## Ag4CdGe2S7 [Cc], electrons
r2SCAN with spin–orbit coupling results
Seebeck coefficient at 600 K (doping 1e+18 per cm³): -368 μV/K
Seebeck coefficient at 600 K (doping 1e+19 per cm³): -183 μV/K
Seebeck coefficient at 600 K (doping 1e+20 per cm³): -59 μV/K

## hexagonal-diamond Ge [P63/mmc], holes
r2SCAN with spin–orbit coupling results
remark: The undoped crystal's own electrons and holes change the coefficient by 10 μV/K or more up to 10¹⁹ per cm³ at 300 K, up to 10¹⁹ at 600 K and up to 10²⁰ at 900 K, and the second set's often at heavier doping and lower temperature too. Those values, of which some even have their sign reversed, hang on the gap, and on giving electrons and holes the same relaxation time. r2SCAN can close a real gap. HSE06 gives these bands a gap of 0.29 eV
Seebeck coefficient at 600 K (doping 1e+18 per cm³): -99 μV/K
Seebeck coefficient at 600 K (doping 1e+19 per cm³): 17 μV/K
Seebeck coefficient at 600 K (doping 1e+20 per cm³): 120 μV/K

## AlV₃O₉ [C2/c], positive charge carriers (holes)
HSE06 with spin–orbit coupling results
remark: The holes are so heavy that they may hop rather than move in bands, which the calculation assumes
Seebeck coefficient at 600 K (doping 1e+18 per cm³): 795 μV/K
Seebeck coefficient at 600 K (doping 1e+19 per cm³): 597 μV/K
Seebeck coefficient at 600 K (doping 1e+20 per cm³): 398 μV/K
Seebeck coefficient at 600 K (doping 1e+21 per cm³): 195 μV/K

## Ba3CaGe2 [Ibam], holes
HSE06 with spin–orbit coupling results
Seebeck coefficient at 600 K (doping 1e+18 per cm³): 118 μV/K
Seebeck coefficient at 600 K (doping 1e+19 per cm³): 327 μV/K
Seebeck coefficient at 600 K (doping 1e+20 per cm³): 177 μV/K
Seebeck coefficient at 600 K (doping 1e+21 per cm³): 57 μV/K

## BaLaAgO₃ [P2₁/m], CB electrons
HSE06 with spin–orbit coupling results
Seebeck coefficient at 600 K (doping 1e+18 per cm³): -649 μV/K
Seebeck coefficient at 600 K (doping 1e+19 per cm³): -452 μV/K
Seebeck coefficient at 600 K (doping 1e+20 per cm³): -264 μV/K
Seebeck coefficient at 600 K (doping 1e+21 per cm³): -116 μV/K

## MgBeS₂ [Cm], positive charge carriers (holes)
r2SCAN with spin–orbit coupling results
Seebeck coefficient at 600 K (doping 1e+18 per cm³): 678 μV/K
Seebeck coefficient at 600 K (doping 1e+19 per cm³): 480 μV/K
Seebeck coefficient at 600 K (doping 1e+20 per cm³): 286 μV/K
Seebeck coefficient at 600 K (doping 1e+21 per cm³): 126 μV/K

## δ′-SrSiO₃ [P2₁/c], positive charge carriers (holes)
HSE06 with spin–orbit coupling results
remark: The holes are so heavy that they may hop rather than move in bands, which the calculation assumes
Seebeck coefficient at 600 K (doping 1e+18 per cm³): 776 μV/K
Seebeck coefficient at 600 K (doping 1e+19 per cm³): 577 μV/K
Seebeck coefficient at 600 K (doping 1e+20 per cm³): 378 μV/K
Seebeck coefficient at 600 K (doping 1e+21 per cm³): 173 μV/K

## chalcopyrite AgAlSe2 [I-42d], holes
r2SCAN with spin–orbit coupling results
Seebeck coefficient at 600 K (doping 1e+18 per cm³): 735 μV/K
Seebeck coefficient at 600 K (doping 1e+19 per cm³): 537 μV/K
Seebeck coefficient at 600 K (doping 1e+20 per cm³): 344 μV/K
Seebeck coefficient at 600 K (doping 1e+21 per cm³): 168 μV/K

## Ca₃SiN₃F [C2/c], positive charge carriers (holes)
r2SCAN with spin–orbit coupling results
Seebeck coefficient at 600 K (doping 1e+18 per cm³): 775 μV/K
Seebeck coefficient at 600 K (doping 1e+19 per cm³): 577 μV/K
Seebeck coefficient at 600 K (doping 1e+20 per cm³): 379 μV/K
Seebeck coefficient at 600 K (doping 1e+21 per cm³): 188 μV/K

## NdPdAs [P63/mmc], electrons
r2SCAN with spin–orbit coupling results
remark: The undoped crystal's own electrons and holes change the coefficient by 10 μV/K or more up to 10²¹ per cm³ at 300 K, up to 10²¹ at 600 K and up to 10²¹ at 900 K, and the second set's often at heavier doping and lower temperature too. Those values hang on the overlap, and on giving electrons and holes the same relaxation time. r2SCAN can close a real gap. In the DFT code and without spin-orbit coupling, HSE06 gives these bands no gap
Seebeck coefficient at 600 K (doping 1e+18 per cm³): -13 μV/K
Seebeck coefficient at 600 K (doping 1e+19 per cm³): -13 μV/K
Seebeck coefficient at 600 K (doping 1e+20 per cm³): -16 μV/K
Seebeck coefficient at 600 K (doping 1e+21 per cm³): -34 μV/K